According to a learned potential, harmonic, on a structure that the potential relaxed and DFT didn't, C3PdSr2 [P-3m1] has a ratio of the lowest phonon gap's upper edge to its lower (1 if there is no gap) by a learned potential of 1, a zero-point energy by a learned potential of 89.6 meV per atom and a vibrational entropy at 298 K by a learned potential of 157.8 J/(mol K).
At the a learned potential, harmonic, on a structure that the potential relaxed and DFT didn't level, Ba2BrCl5Pb [Cm] shows a ratio of the lowest phonon gap's upper edge to its lower (1 if there is no gap) by a learned potential of 1, a zero-point energy by a learned potential of 21.5 meV per atom and a vibrational entropy at 298 K by a learned potential of 388.8 J/(mol K).